Computed values

| crystal | symmetry | case | theory | remark | result |
|---|---|---|---|---|---|
| D019 TiCo3 | P63/mmc | - | DFT (r2SCAN) | - | orbital-resolved DOS at E$_{F}$ for Ti 3d (eV⁻¹ per Ti atom) 0.71; orbital-resolved DOS at E$_{F}$ for Co 3d (eV⁻¹ per Co atom) 1.04 |
| rhombohedral N$_{2}$Nb$_{3}$ | R$\bar{3}$c, #167 | - | DFT (PBEsol) | - | volume per atom 12.2 A^3/atom |
| phoenicochroite (basic lead chromate) | - | - | DFT (r2SCAN) | - | mean Pb on-site force constant 109 N/m; mean Cr on-site force constant 964 N/m; mean O on-site force constant 216 N/m |
| monoclinic F$_{4}$FeSn | C2/c, #15 | - | r²SCAN+U | - | energy above the convex hull 24 meV/atom; calculated density 4.85 g/cm3; SOC-corrected formation energy -2.448 eV per atom |
| tetragonal AgGa$_{3}$Sr | I4mm, #107 | - | DFT (r2SCAN) | - | number of 4d electrons per silver atom in filled states 9.7; barycentre of the filled part of the Ag 4d band referenced to the Fermi energy -5.39 eV; number of 4s electrons per gallium atom in filled states 1.2; barycentre of the filled part of the Ga 4s band referenced to the Fermi energy -6.17 eV; number of 4p electrons per gallium atom in filled states 2.3; barycentre of the filled part of the Ga 4p band referenced to the Fermi energy -2.96 eV |
| monoclinic AuCuS$_{4}$ | P2/c, #13 | mobile holes (h⁺) | r²SCAN+SOC | The undoped crystal's own electrons and holes change the coefficient by 10 μV/K or more up to 10¹⁸ per cm³ at 300 K, up to 10¹⁹ at 600 K and up to 10²⁰ at 900 K, and the second set's often at heavier doping and lower temperature too. Those values, of which some even have their sign reversed, hang on the gap, and on giving electrons and holes the same relaxation time. r2SCAN usually makes a gap too narrow. HSE06 gives these bands a gap of 0.71 eV | maximum S²σ/τ at 300 K for abs(S) ≥ 100 μV/K 7.3 ×10¹⁰ W/(m K² s); maximum S²σ/τ at 600 K for abs(S) ≥ 100 μV/K 28 ×10¹⁰ W/(m K² s) |
| monoclinic C$_{14}$H$_{15}$N$_{3}$O | P2$_{1}$, #4 | - | r²SCAN+rVV10 | - | K/G 2.48; longitudinal wave velocity 3.85 km s⁻¹; transverse sound velocity 1.97 km s⁻¹; v$_{m}$ 2.21 km s⁻¹; characteristic Debye temperature Θ 318 K; minimum lattice contribution to the thermal conductivity 1.0 W/m-K |
| hexagonal LaPPd | P6$_{3}$/mmc, #194 | - | DFT (r2SCAN) | - | average partial charge on lanthanum by Bader partitioning 1.67 e; average partial charge on palladium by Bader partitioning -0.59 e; average partial charge on phosphorus by Bader partitioning -1.07 e |
| orthorhombic BeCdSe$_{2}$ | Pna2$_{1}$, #33 | at a temperature of 300 K | DFT (r2SCAN) | - | third-order force as a percentage of the second-order force for classical thermal displacements 20; percentage contribution of four-phonon processes to the scattering of heat-carrying phonons 10; coherence contribution to lattice thermal conductivity in percent 2 |
| monoclinic Eu$_{2}$LaO$_{6}$Ta | C2/m, #12 | - | DFT (r2SCAN) | - | volume per atom 15.0 A^3/atom |
| tetragonal Ba$_{4}$F$_{6}$O | P4$_{2}$/nmc, #137 | - | PBE0 | - | magnetic moment 0.00 μB/atom |
| rhombohedral BiFeO$_{3}$(11$\bar{2}$0)/fluorite CaF$_{2}$(110) stack | - | - | r²SCAN+rVV10 | - | work of separation 1.06 J m-2; minimum atom–atom distance between film and substrate 2.27 Å; interface dipole (ID) 0.82 eV |